DFT results

crystal  space group  functional  remark  result
monoclinic BiS2  #4  r2SCAN + SOC  The undoped crystal's own electrons and holes change the coefficient by 10 μV/K or more up to 10¹⁸ per cm³ at 600 K and up to 10¹⁹ at 900 K, and the second set's often at heavier doping and lower temperature too. Those values, of which some even have their sign reversed, hang on the gap, and on giving electrons and holes the same relaxation time. r2SCAN usually makes a gap too narrow. HSE06 gives these bands a gap of 0.96 eV  intrinsic Seebeck coefficient along the direction of highest electrical conductivity at 600 K -191 uV/K; intrinsic Seebeck coefficient along the direction of highest electrical conductivity at 900 K -265 uV/K; thermopower S at 600 K (undoped, direction of second-highest electrical conductivity) -295 uV/K; thermopower S at 900 K (undoped, direction of second-highest electrical conductivity) -161 uV/K; thermoelectric power of the undoped crystal along its least conducting principal axis at 600 K 171 uV/K; thermoelectric power of the undoped crystal along its least conducting principal axis at 900 K 105 uV/K
tetragonal Ag2AuAsS4  #82  r2SCAN + SOC  The undoped crystal's own electrons and holes change the coefficient by 10 μV/K or more up to 10¹⁸ per cm³ at 300 K, up to 10¹⁹ at 600 K and up to 10²⁰ at 900 K, and the second set's often at heavier doping and lower temperature too. Those values, of which some even have their sign reversed, hang on the gap, and on giving electrons and holes the same relaxation time. r2SCAN usually makes a gap too narrow. HSE06 gives these bands a gap of 0.83 eV  undoped a-axis Seebeck coefficient at room temperature -248 uV/K; undoped a-axis Seebeck coefficient at 600 K -117 uV/K; undoped a-axis Seebeck coefficient at 900 K -83 uV/K; thermopower S (undoped, c direction, 300 K) -243 uV/K; thermopower S (undoped, c direction, 600 K) -122 uV/K; thermopower S (undoped, c direction, 900 K) -94 uV/K